Computed values

We ran r²SCAN with HSE06 band edges on the N self-interstitial in ordered In0.5Ga0.5N in Pmc2_1 (at the chemical potentials of the host's decomposition phases) and found that its defect formation energy ΔH_D,q (q = +2, E_F = E_V) is 1.50 eV, its defect formation energy ΔH_D,q (q = +1, E_F = E_V) is 1.99 eV, its defect formation energy ΔH_D,q (q = 0, E_F = E_V) is 3.43 eV and its defect formation energy ΔH_D,q (q = -1, E_F = E_V) is 5.56 eV.
We ran r²SCAN+rVV10 with HSE06 band edges on Te vacancy in K2Te in Fm-3m (in the growth that favours it most) (remark: further charges may be stable) and found that its defect formation energy ΔH_D,q (q = +2, E_F = E_V) is -2.53 eV, its defect formation energy ΔH_D,q (q = +1, E_F = E_V) is -1.64 eV and its defect formation energy ΔH_D,q (q = 0, E_F = E_V) is 0.52 eV.
We ran r²SCAN with HSE06 band edges on Sr vacancy in SrSnS3 in Pnma (in the growth that favours it most) (remark: further charges may be stable) and found that its defect formation energy ΔH_D,q (q = +4, E_F = E_V) is -0.05 eV, its defect formation energy ΔH_D,q (q = +2, E_F = E_V) is 0.48 eV, its defect formation energy ΔH_D,q (q = 0, E_F = E_V) is 1.50 eV and its defect formation energy ΔH_D,q (q = -2, E_F = E_V) is 3.31 eV.
When antisite P on the Ge sublattice in Sr2AlGeP in P2_1/m (growth conditions most conducive to defect formation) is calculated with r²SCAN+rVV10 with HSE06 band edges, the defect formation energy ΔH_D,q (q = +1, E_F = E_V) is 0.26 eV and the defect formation energy ΔH_D,q (q = 0, E_F = E_V) is 0.92 eV.
When antisite S on the As sublattice in Na3AsS3 (trisodium trithioarsenite) in P2_13 (growth conditions most conducive to defect formation) is calculated with r²SCAN with HSE06 band edges, the defect formation energy ΔH_D,q (q = +1, E_F = E_V) is -0.57 eV, the defect formation energy ΔH_D,q (q = 0, E_F = E_V) is 1.16 eV and the defect formation energy ΔH_D,q (q = -1, E_F = E_V) is 2.58 eV.
When a Ge monovacancy in TlGeS2 in Pnma (4c site at fractional coordinates (0.41, 0.25, 0.04), growth optimized for forming this defect) is calculated with r²SCAN+rVV10 with HSE06 band edges (remark: further charges may be stable), the defect formation energy ΔH_D,q (q = +2, E_F = E_V) is 0.74 eV, the defect formation energy ΔH_D,q (q = +1, E_F = E_V) is 1.83 eV, the defect formation energy ΔH_D,q (q = 0, E_F = E_V) is 2.14 eV and the defect formation energy ΔH_D,q (q = -2, E_F = E_V) is 2.79 eV.
We ran r²SCAN with HSE06 band edges on Mn replacing In in RbIn5S8 in C2/m (4i, frac. coords. 0.15 0 0.42, growth conditions minimizing the defect's E_form) and found that its defect formation energy ΔH_D,q (q = +4, E_F = E_V) is -1.63 eV, its defect formation energy ΔH_D,q (q = +3, E_F = E_V) is -1.70 eV and its defect formation energy ΔH_D,q (q = -1, E_F = E_V) is 1.73 eV.
We ran r²SCAN with HSE06 band edges on a S monovacancy in NdPS in Pnma (4c site at fractional coordinates (0.48, 0.25, 0.69), growth optimized for forming this defect) and found that its defect formation energy ΔH_D,q (q = +2, E_F = E_V) is 0.43 eV, its defect formation energy ΔH_D,q (q = +1, E_F = E_V) is 1.13 eV and its defect formation energy ΔH_D,q (q = 0, E_F = E_V) is 1.88 eV.
We ran r²SCAN+rVV10 with HSE06 band edges on I replacing Te in InTe (indium(II) telluride) in R3m (Wyckoff site 3a, (x, y, z) = (0, 0, 0.49), atomic chemical potentials minimizing the defect formation energy) and found that its defect formation energy ΔH_D,q (q = +1, E_F = E_V) is 0.38 eV, its defect formation energy ΔH_D,q (q = 0, E_F = E_V) is 1.19 eV and its defect formation energy ΔH_D,q (q = -1, E_F = E_V) is 1.73 eV.
When Mg on Al's site in Al2CS in P-4m2 (in the growth that favours it most) is calculated with r²SCAN with HSE06 band edges, the defect formation energy ΔH_D,q (q = 0, E_F = E_V) is 2.56 eV and the defect formation energy ΔH_D,q (q = -1, E_F = E_V) is 3.62 eV.
We ran r²SCAN with HSE06 band edges on La replacing Ca in ordered CaHf0.5Zr0.5O3 in P2_1/c (growth conditions most conducive to defect formation) (remark: further charges may be stable) and found that its defect formation energy ΔH_D,q (q = +1, E_F = E_V) is -4.57 eV and its defect formation energy ΔH_D,q (q = -1, E_F = E_V) is 6.75 eV.
We ran r²SCAN with HSE06 band edges on Ga replacing Ge in ordered Ge0.25Si0.75 in P-4m2 (growth conditions most conducive to defect formation) and found that its defect formation energy ΔH_D,q (q = 0, E_F = E_V) is 0.86 eV and its defect formation energy ΔH_D,q (q = -1, E_F = E_V) is 0.89 eV.
We ran r²SCAN with HSE06 band edges on F replacing O in Na3AgO2 in Ibam (growth conditions most conducive to defect formation) (remark: further charges may be stable) and found that its defect formation energy ΔH_D,q (q = +1, E_F = E_V) is 0.63 eV and its defect formation energy ΔH_D,q (q = -1, E_F = E_V) is 4.37 eV.
We ran r²SCAN with HSE06 band edges on N replacing O in ordered Mg0.5Cd0.5O in R-3m (growth conditions most conducive to defect formation) and found that its defect formation energy ΔH_D,q (q = +2, E_F = E_V) is 1.86 eV, its defect formation energy ΔH_D,q (q = 0, E_F = E_V) is 3.69 eV and its defect formation energy ΔH_D,q (q = -1, E_F = E_V) is 5.48 eV.
We ran r²SCAN+rVV10 with HSE06 band edges on an O monovacancy in (NH4)2Mg3(SO4)3(OH)2·2H2O in Cmc2_1 (Wyckoff site 8b, x = 0.12, y = 0.23, z = 0.65, at equilibrium with the host's decomposition phases) (remark: further charges may be stable) and found that its defect formation energy ΔH_D,q (q = 0, E_F = E_V) is 1.46 eV.
When O on As's site in ZnGaAsS in R3m (in the growth that favours it most) is calculated with r²SCAN with HSE06 band edges, the defect formation energy ΔH_D,q (q = +1, E_F = E_V) is 0.82 eV, the defect formation energy ΔH_D,q (q = 0, E_F = E_V) is 2.52 eV, the defect formation energy ΔH_D,q (q = -1, E_F = E_V) is 3.53 eV, the defect formation energy ΔH_D,q (q = -2, E_F = E_V) is 5.89 eV and the defect formation energy ΔH_D,q (q = -3, E_F = E_V) is 7.57 eV.